DFT results

- Al3Zr (P4/mmm): PET-OMAD-S (machine-learned potential) unit cell volume (4 atoms) 71.21 Å³, volume per atom 17.80 Å³
- tetragonal ZnB₂Se₄ (I4̄, tetragonal): r2SCAN+rVV10 unit-cell volume (14 atoms) 258.3 Å³
- B1 columbium carbide: SCAN conventional cell volume 89.10 Å³, number of atoms in the cell 8
- orthorhombic stannous telluride (Pnma, orthorhombic): rev-vdW-DF2 unit cell volume 257.0 Å³, number of formula units Z 4
- Cs2MgIr8Al5Ge2 (I4/mmm): r2SCAN+rVV10 conventional cell volume 644.0 Å³, number of formula units Z 2
- monoclinic LaYTa₂O₈ (P2, monoclinic): CHGNet 0.3.0 (machine-learned potential) unit cell volume 160.8 Å³, number of atoms in the cell 12, volume per atom 13.40 Å³
- antifluorite dilithium telluride (Fm3̄m, cubic): r²SCAN unit cell volume (12 atoms) 276.1 Å³
- triclinic PdPt₂TeS₄Se (P1, triclinic): rVV10 conventional cell volume (9 atoms) 184.2 Å³
- trigonal ZrW₅N₆ (P3̄1m, trigonal): GGA-PBE unit cell volume (12 atoms) 126.0 Å³
- tetragonal TaNi₆Cd (P4/mmm, tetragonal): HISS unit cell volume (Z = 1) 96.64 Å³
- cubic Cr₆IrRh (Pm3̄, cubic): SevenNet-l3i5 (machine-learned potential) cell volume 99.99 Å³, number of atoms in the cell 8
- monoclinic YScAl₄N₆ (Pm, monoclinic): PET-MAD-S 1.6 (machine-learned potential) unit cell volume (Z = 1) 126.0 Å³